Computed values

Y3Rh2ZnAu2 [Ama2, #40], +4.5% shear, axes [100] and [001]
functional: r2SCAN
avg. NN distance rNN: 2.722 Å
shortest Au–X distance (X in the first shell): 2.751 Å
largest Au–ligand distance in the first coordination shell: 3.266 Å

Sc2IrO6(001) surface [P42/mnm, #136], slab thickness = 9.3 Å
functional: r2SCAN
avg. NN distance rNN: 1.939 Å
z_max − z_min of the slab's atomic positions: 7.514 Å
smallest interatomic separation: 1.882 Å